Simulation summary

According to r2SCAN meta-GGA, a random alloy of ZrRh0.75Co0.25P (Pnma) has a heat of formation of -1.32 eV atom⁻¹.
At the PET-OMAD-S (machine-learned potential) level, ZnAg2SiSe2Te2 (Fmm2) shows a heat of formation of -0.19 eV atom⁻¹.
At the r2SCAN+D3(BJ) level, Ca2SrSn2O7 (I4/mmm) shows a heat of formation of -2.60 eV atom⁻¹.
According to r2SCAN meta-GGA, GaZnAg2 (Imm2) has a heat of formation of -0.01 eV atom⁻¹.
At the r2SCAN meta-GGA level, Pt2Cu3Zn6 (P1) shows a heat of formation of -0.27 eV atom⁻¹.
According to r2SCAN meta-GGA, Ta6Ti3Hf5 (Pm) has a heat of formation of 0.12 eV atom⁻¹.
According to r2SCAN+U, Np3GdK4O12 (C2/m) has a heat of formation of -2.94 eV atom⁻¹.
At the r2SCAN meta-GGA level, In2Al2NP3 (P3m1) shows a heat of formation of -0.33 eV atom⁻¹.
At the r2SCAN meta-GGA level, Sn2Au2La (P21/m) shows a heat of formation of -0.67 eV atom⁻¹.
According to LAK, pyrite-type SiP2 has a heat of formation of -0.04 eV atom⁻¹.
According to MACE-MPA-0+D3(BJ) (machine-learned potential), In8Se5S3 (Cm) has a heat of formation of -0.54 eV atom⁻¹.
According to N12, a sheet of GaInSe3 (Cmc21) (1 layer) (remark: doubtful: it includes the strain energy of another functional's geometry) has a heat of formation of -0.52 eV atom⁻¹.
At the r2SCAN+rVV10 level, C10H10Cl2N6O (P-1) shows a heat of formation of -0.06 eV atom⁻¹.
At the r2SCAN meta-GGA level, Pt2PdB (Pnma) shows a heat of formation of -0.25 eV atom⁻¹.
According to r2SCAN meta-GGA, Ti2CN (R-3m) has a heat of formation of -1.48 eV atom⁻¹.
According to r2SCAN meta-GGA, Co4CuNi2Pt (P4mm) has a heat of formation of 0.04 eV atom⁻¹.